First-principles data

| compound | space group | method | remark | result |
|---|---|---|---|---|
| intermetallic TiCuAu | I4mm, No. 107 | r2SCAN | other calculations of this phase find no net moment | total spin moment per formula unit 0.54 μB |
| Ruddlesden-Popper Ca4Ti3O10 | - | r2SCAN+U+rVV10 | - | net moment 0.00 μB/formula unit |
| cotunnite-type BaH2 | - | r2SCAN | - | total spin moment per formula unit 0.00 μB |
| intermetallic RuNiPtIn | F-43m, No. 216 | LDA | another spin order may be lower | magnetic moment per formula unit 0.93 μB |
| sodium niobium fluoride (NaNbF6) | Fm-3m, No. 225 | r2SCAN+rVV10 | - | magnetic moment 0.00 μB/formula unit |
| intermetallic NbMnFeCo | F-43m, No. 216 | r2SCAN | - | total magnetic moment 5.14 μB per formula unit |
| double perovskite Ba2EuSbO6 | - | revPBE | - | magnetic moment per formula unit 6.0 μB |
| LiCo2OF3 | R3m, No. 160 | PBE+U | - | net moment per formula unit 0.00 μB |